First-principles data

Ir3GaC (space group Pm-3m)
functional: AM05
conventional cell volume: 66.22 Å³
number of atoms in the cell: 5
volume per atom: 13.24 Å³